DFT results

r²SCAN+SOC gives In5As2Sb3 (space group Cm) (remark: doubtful: it includes the strain energy of another functional's geometry) a formation energy per atom of -0.29 eV/atom.
r²SCAN with HSE06 band edges gives a molybdenum-site vacancy in double perovskite MoZnBa2O6 a number of unpaired electrons (q = +4) of 0.00, a number of unpaired electrons (q = +3) of 1, a number of unpaired electrons (q = +1) of 1 and a number of unpaired electrons (q = -1) of 1.
r²SCAN+rVV10 gives RbLiThS3 (space group Cmcm) an electron density-of-states effective mass of 1.4 m0, an effective DOS N_c (T = 300 K) of 4.1e+19 per cm³, an energy separation between the two lowest conduction bands of 0.19 eV, a hole effective mass of 2.0 m0, a density-of-states mass m_d* for holes of 4.6 m0 and a valence-band effective DOS at 300 K of 2.5e+20 per cm³.
r2SCAN meta-GGA gives Zn3Ag (space group Imm2) an Ag-site V_zz of -1.53 ×10²¹ V/m² and an EFG asymmetry parameter η at the Ag site of 0.31.
r²SCAN with HSE06 band edges gives a germanium-on-calcium antisite defect in CaGeO3 perovskite (space group Pnma) (in the growth limit that most favours this defect) (remark: further charges may be stable) a formation energy ΔE_f with the Fermi level at the center of the bandgap of 1.15 eV.
r2SCAN meta-GGA predicts that BiLa2AsO6 (space group Cmc2_1) has a hole effective mass along b of 5.1 m0, a hole effective mass along c of 6.1 m0 and an effective hole mass parallel to a of 9.7 m0.
r²SCAN+U gives RhNiO4 (space group Cmmm) an average Bader volume per Ni atom of 7.5 Å3, an average Bader volume per Rh atom of 10.0 Å3 and an average Bader volume per O atom of 10.4 Å3.
r2SCAN meta-GGA gives Ir2NiYB (space group P4/mmm) a theoretical VBM–CBM gap of 0.00 eV.
rVV10 gives CuNiS2 (space group P-4m2) a formation energy per atom of -0.22 eV/atom.
r²SCAN+rVV10 gives Fr3H2Cl (space group P-3m1) an electron occupation of the 1s subshell per hydrogen atom of 1.6, a band center ε_1s − E_VBM of occupied H states of -0.41 eV, an electron occupation of the 3p subshell per chlorine atom of 5.8 and a band center ε_3p − E_VBM of occupied Cl states of -2.63 eV.
r2SCAN meta-GGA gives Ba6Sn2Ge (space group P-62m) an average Ba Bader charge of 1.08 e, an average Sn Bader charge of -2.15 e and an average Ge Bader charge of -2.20 e.
r²SCAN with HSE06 band edges gives interstitial O in Al4B6O15 (space group R3) an E_ZPL (electron capture, initial charge -1) of 4.23 eV, a lattice relaxation energy for electron capture by the -1 charge state of 1.61 eV, an average phonon energy ⟨ħω⟩ for electron trapping at a defect of charge -1 of 114 meV, a HR factor S, lower limit (e⁻ capture, charge state -1) of 14.2, a classical electron capture barrier for charge state -1 of 1.07 eV and a luminescence band maximum for radiative capture of an electron by the defect with charge -1 of 2.62 eV.
r2SCAN meta-GGA gives Hf4CN2 (space group C2/m) an electron occupation of the 5d subshell per hafnium atom of 2.7, a centre of gravity of the occupied Hf 5d states with respect to the Fermi energy of -3.34 eV, an electron occupation of the 2p subshell per carbon atom of 3.3, a centre of gravity of the occupied C 2p states with respect to the Fermi energy of -3.62 eV, an electron occupation of the 2p subshell per nitrogen atom of 4.1 and a centre of gravity of the occupied N 2p states with respect to the Fermi energy of -5.47 eV.
r2SCAN meta-GGA predicts that NbZnN (space group Amm2) has a theoretical VBM–CBM gap of 0.00 eV.
r²SCAN+rVV10 predicts that KLi2CeSb2 (space group P-3m1) has an E_above_hull of 0.0 meV/atom, a cohesive energy of the solid of 3.28 eV/atom, a crystal density of 4.26 g/cm3 and a formation energy E_f calculated with spin–orbit coupling (SOC) of -0.931 eV/atom.
r2SCAN meta-GGA gives NbO-type MoN a nearest-neighbour bond length d(Mo–N) of 2.05 angstrom.